Simulation summary

Q: What does MS-B86bl give for TiTaRh5Pt (Pmm2)?
A: The unit cell volume (8 atoms) is 114.2 Å³.

Q: What does r²SCAN give for CaBi2ThO6 (P-1)?
A: The unit cell volume (Z = 2) is 332.4 Å³.

Task: estimate the r²SCAN result for NaSrNbBiO6 (F-43m).
Answer: unit cell volume 573.1 Å³ and number of formula units Z 4

Q: What does r²SCAN give for MgHgZn2Te4 (I-42m)?
A: The unit cell volume is 503.2 Å³, the number of formula units Z is 2 and the volume per atom is 31.45 Å³.

Q: What does SevenNet-l3i5 (machine-learned potential) give for Ru4Rh2CoCuAl8 (Cmmm)?
A: The unit cell volume (32 atoms) is 428.5 Å³.

Q: What does rVV10 give for ZrRuBr6 (P31m)?
A: The unit cell volume (Z = 1) is 231.2 Å³.

Task: estimate the r²SCAN result for nickel sesquioxide (Cmcm).
Answer: unit cell volume (Z = 4) 174.9 Å³

Q: What does r²SCAN+D3(BJ) give for TaNbS3Se (P3m1)?
A: The unit cell volume is 121.0 Å³, the number of formula units Z is 1 and the volume per atom is 20.16 Å³.

Q: What does PET-OMAD-S (machine-learned potential) give for TlInSeTe (Ima2)?
A: The unit cell volume is 471.9 Å³ and the number of atoms in the cell is 16.

Task: estimate the GGA-PBE result for ZrRu2P2 (I4/mmm).
Answer: unit cell volume 148.2 Å³ and number of atoms in the cell 10

Q: What does Stillinger-Weber (force field) give for ordered CdS0.8Se0.2 (I-4)?
A: The unit cell volume (20 atoms) is 507.6 Å³.

Q: What does vdW-DF3-opt2 give for Pb4Cd2Se5Te (P-3m1)?
A: The unit cell volume is 334.3 Å³ and the number of atoms in the cell is 12.

Q: What does r²SCANh give for Y4P3 (R-3m)?
A: The unit cell volume (hexagonal axes, Z = 3) is 527.5 Å³.

Q: What does r²SCAN give for RbYF4 (Cmcm)?
A: The unit cell volume is 487.9 Å³ and the number of formula units Z is 4.

Q: What does GGA-PBEsol give for bismuth scandate (Pm-3m)?
A: The unit cell volume is 65.07 Å³ and the number of atoms in the cell is 5.

Q: What does r²SCAN give for RbAgHgS2 (I-4m2)?
A: The unit cell volume is 254.6 Å³ and the number of atoms in the cell is 10.

Task: estimate the r²SCAN result for La3ZnAlO7 (P63).
Answer: unit cell volume (24 atoms) 333.6 Å³

Task: estimate the GGA-PBEsol result for ZrRhCuSi2 (I-4m2).
Answer: unit cell volume 145.0 Å³, number of atoms in the cell 10 and volume per atom 14.50 Å³

Q: What does r²SCAN+rVV10 give for KTcO3 (Pm-3m)?
A: The unit cell volume (Z = 1) is 58.20 Å³.

Q: What does r²SCAN+rVV10 give for NaLi3Be2TeS3 (Cm)?
A: The unit cell volume (20 atoms) is 363.0 Å³.

Task: estimate the r²SCAN result for Ti7Pd9Sb9 (C2).
Answer: unit cell volume (Z = 2) 1049 Å³

Q: What does HSE give for Pb2CdS2Se (P3m1)?
A: The unit cell volume (Z = 1) is 151.6 Å³.

Q: What does PET-OMat-S (machine-learned potential) give for Rb2Ge2Br3I3 (Cm)?
A: The unit cell volume is 871.7 Å³ and the number of formula units Z is 2.

Task: estimate the GGA-PBE result for ZnMnFeF6 (C2/m).
Answer: unit cell volume (Z = 4) 458.6 Å³